Simulation summary

Task: estimate the DFT-r2SCAN result for tetragonal Ag2GaBO4 (space group I-4).
Answer: largest component of the Pockels tensor 4.29 pm/V, largest product of the cubed refractive index and the Pockels coefficient 41.5 pm/V and maximum electro-optic figure of merit n³r/ε (ε along the field) 3.64 pm/V

Q: What does r²SCAN and r²SCAN+rVV10 give for hexagonal MoTe2 (space group P-6m2)?
A: The largest component of the Pockels tensor is 0.18 pm/V, the largest product of the cubed refractive index and the Pockels coefficient is 12.4 pm/V and the maximum electro-optic figure of merit n³r/ε (ε along the field) is 0.75 pm/V.

Task: estimate the r²SCAN and r²SCAN+rVV10 result for monoclinic ordered Mg0.5Cd0.5Se (space group Cm).
Answer: largest component of the Pockels tensor 2.07 pm/V, largest product of the cubed refractive index and the Pockels coefficient 24.6 pm/V and maximum electro-optic figure of merit n³r/ε (ε along the field) 2.97 pm/V

Q: What does DFT-r2SCAN give for Rb2TiSi6O15 (space group Cc)?
A: The largest component of the Pockels tensor is 1.02 pm/V, the largest product of the cubed refractive index and the Pockels coefficient is 4.33 pm/V and the maximum electro-optic figure of merit n³r/ε (ε along the field) is 0.58 pm/V.